Simulation summary

DFT (PBE) predicts that Bi1 Ca3 Cl3 (Pm$\bar{3}$m) has a net magnetic moment μ of 0.00 Bohr magnetons per atom.
an independent-particle absorption spectrum (r2SCAN, shifted to HSE06's gap) gives Ba1 F4 O2 U1 (C2/m) (remark: by direct transitions alone, 1.26 eV above the indirect gap) a threshold energy hν for an absorption coefficient of 1 per micron of 6.14 eV.